| compound | symmetry | method | density [g/cm³] | energy above competing phases [meV/atom] | cohesive energy [eV/atom] |
|---|---|---|---|---|---|
| InMg6NaS8 | Fm-3m | DFT-r2SCAN | 3.07 | 25 | 3.84 |